DFT results

compound & space group & case & method & remark & result & observed \\
\hline
cubic GaN(110)/BeO(11-20) heterointerface & - & - & r2SCAN+rVV10 with HSE06 band edges & - & valence band offset Ev(GaN) − Ev(BeO) 1.95 eV; conduction band offset Ec(GaN) − Ec(BeO) -4.64 eV & - \\
CaLa4N4 (calcium lanthanum nitride) & I4/m & - & r2SCAN meta-GGA & - & average DOS within approximately ±0.2 eV of the Fermi level 0.520 states/eV per atom & - \\
ScFeSiSe & C2/m & superlattice with 2/2 periodicity & DFT (PBEsol) & - & V/N 16.3 Å3/atom & - \\
Ti3Pt3Ge2Si & P3m1 & - & r2SCAN meta-GGA & - & unit cell dimension a 4.185 Å; cell length c 10.26 Å; density 9.625 g cm⁻³; average nearest-neighbour interatomic distance 2.546 Å & - \\
BaMg2Cd3 intermetallic & P4/mmm & - & PET-OMat-S (machine-learned potential) & - & c44 22.46 GPa; Poisson's ratio (Hill) 0.291; longitudinal sound speed in the polycrystalline material 2.989 km s⁻¹; transverse elastic wave velocity in the polycrystal 1.622 km s⁻¹; Debye temperature (elastic) 180.5 K & - \\
TiSe2–single-layer Bi2Se3 interface & - & - & r2SCAN+rVV10 & - & work of separation without relaxation 0.249 J m-2; interlayer distance 3.327 Å; contact work function 5.522 eV; vacuum level shift on adding the 2D layer -0.101 eV & - \\
Cu2SnS3 & Cmc21 & - & r2SCAN meta-GGA & - & EF-referenced center of mass of the occupied S 3p partial DOS -4.48 eV & - \\
CeZnSn intermetallic & P6_3/mmc & - & r2SCAN meta-GGA & - & net magnetic moment μ 0.00 Bohr magnetons per atom & - \\
C4H4O2 & P2_1 & - & HSE06 hybrid DFT & - & calculated direct band gap 4.94 eV; calculated SOC-corrected band gap 4.94 eV & - \\
SrY2Se3 (strontium yttrium selenide) & P-3m1 & - & r2SCAN+rVV10 & - & plasma frequency ωp 3.24 eV; √⟨v_F²⟩ 5.36 ×10⁵ m/s; product of resistivity and mean free path 28.1 ×10⁻¹⁶ Ω m²; minimum plasma frequency 1.86 eV; maximum plasma frequency 3.74 eV; resistivity scaling figure of merit ρλ for the best axis 21.4 ×10⁻¹⁶ Ω m² & - \\
inverse spinel magnesium orthostannate & Imma & - & sX-LDA & - & calculated minimum direct band gap 4.125 eV & - \\
Mg3Pd6Ag2Au intermetallic & C2/m & +0.8% (001) biaxial strain & SevenNet-l3i5 (machine-learned potential) & - & lowest optical-branch frequency at the BZ center (negative for an imaginary mode) 57.86 cm-1 & - \\
P4/mcc TaTe4(110) on Fm-3m NaCl(110), fit 2 & - & - & r2SCAN+rVV10 & this method failed a lab check: work of separation & interface separation energy 0.189 J m-2 & - \\
Fr5CuO2Se & P4/mmm & - & r2SCAN+rVV10 & - & V/N 37.5 Å3/atom & - \\
Cu2ZnGeTe4(001) on a Ba2MgWO6(100) substrate & - & - & r2SCAN+rVV10 & - & interface separation energy 1.06 J m-2; shortest nearest-neighbour distance across the interface 1.82 Å; interfacial dipole shift 2.59 eV & - \\
zinc blende mercury telluride & - & (100) facet & r2SCAN+rVV10 & - & surface ionization energy 5.11 eV & HgTe (F-43m): surface ionisation energy 5.5 eV (photoelectric threshold) \\